Calculated properties

Within r2SCAN, Hf2Cr3Si in P63/mmc is found to have a CIELAB lightness L* of 81, a redness (a*) of -1, a CIELAB b* of 4 and a C*_ab of 4. Ru2GeAs in Pmc21 was studied in r2SCAN, where its C44 equals 87.2 GPa, its C55 equals 120 GPa and its C66 equals 109 GPa. CaTi2Ir2 in I4/mmm was studied in r2SCAN, where its magnetization M equals 0.00 μB/atom. Within r2SCAN+U, the (01-12) surface of ilmenite-type NiMnO3 in R-3 (ending in O over O and Ni, from the bulk band edges) is found to have a surface IP of 6.72 eV. LiNpSn2Cl8 in P-1 was studied in r2SCAN+rVV10 shifted to the HSE06 gap, where its long-wavelength refractive index equals 1.91, its electronic contribution to the dielectric constant equals 3.65, its refractive index at 589 nm equals 1.96, its optical birefringence (λ → ∞) equals 0.065, its double refraction for 589 nm light equals 0.078 and its reciprocal dispersive power equals 25. Within r2SCAN, orthorhombic YRu2BC in Cmcm, orthorhombic is found to have a DOS(E_F) of 0.70 per eV per atom. Li2CaPbCl6 in R3 was studied in r2SCAN, where its effective mass of electrons in the (001) plane equals 1.4 m₀ and its m_e* along c equals 1.1 m₀. Within r2SCAN, the (100) surface of Mg2Au3Zn in P4/mmm (ending in half a plane of Au over Mg2Zn) is found to have an azimuthally averaged tensile surface stress of 1.1 N/m. monoclinic Sr2SnF8 in C2/m, monoclinic was studied in MS2 (remark: doubtful), where its harmonic average of the effective mass of holes over crystal directions equals 2.704 m₀. tetragonal Lu2BiGa3Mo2O12 in I4_1/acd, tetragonal was studied in r2SCAN+U (remark: the magnetic order is undecided), where its magnetization M equals 0.00 μB/atom. Within r2SCAN+rVV10 with HSE06 band edges, I4/mmm SrO2(001) on P4mm BaTiO3(100) is found to have a VBM of SrO2 relative to BaTiO3 of 0.708 eV and a CBM of SrO2 relative to BaTiO3 of 2.13 eV. cubic Mo6AlGe in Pm-3, cubic was studied in r2SCAN, where its resistivity ρ at 300 K equals 19.0 micro-ohm cm. the (30-1) monoclinic CeY3S6 surface in P2_1/m, monoclinic (outermost layer S, subsurface 2 S) was studied in r2SCAN, where its outward displacement of the outermost S atoms relative to the slab centre equals -0.14 Å. trigonal Pd2AgSn2 in P3m1, trigonal was studied in PET-OMat-S (machine-learned potential), where its formation enthalpy equals -0.37 eV atom⁻¹. Within G0W0@r2SCAN, with spin-orbit coupling where it matters, at 300 K, rutile germanium dioxide in P4_2/mnm, tetragonal is found to have a G0W0 hole density-of-states effective mass of 1.44 m₀. A 2D slab of 4H-cadmium bromide (4L) was studied in r2SCAN+D3(BJ), where its surface electron affinity equals 3.97 eV. AlTe in R3m was studied in HSE06, where its computed E_gap equals 1.52 eV. tetragonal BaEuFe2O5 in P4/mmm, tetragonal was studied in r2SCAN+U, where its hull distance equals 0.0 meV per atom and its ρ equals 6.75 g cm⁻³. orthorhombic WCo2Rh in Cmcm, orthorhombic was studied in r2SCAN, where its DOS(E_F) equals 0.51 per eV per atom. V8Ir in I4/mmm was studied in r2SCAN+SOC, where its density of states within about 0.2 eV of the Fermi energy equals 1.093 states/eV per atom. Within r2SCAN+rVV10, PaI4 in C2/c is found to have an average Bader charge of Pa of 2.08 e and an average Bader charge of I of -0.52 e. Within r2SCAN, orthorhombic Al2CrS4 in Imma, orthorhombic is found to have a compression modulus of 90 GPa. rhombohedral Ca4HgSn2 in R-3m, rhombohedral was studied in r2SCAN, where its ε_2 at 3 eV excluding the intraband (Drude) term equals 9.8 and its ε_2 at 5 eV excluding the intraband (Drude) term equals 5.0. Within r2SCAN shifted to the HSE06 gap, orthorhombic SrCu2GeSe4 in Ama2, orthorhombic is found to have a refractive index along the a axis at 589 nm of 3.25, an index of refraction along b at a wavelength of 589 nm of 3.03 and a refractive index n in the crystallographic c direction at λ = 589 nm of 3.43.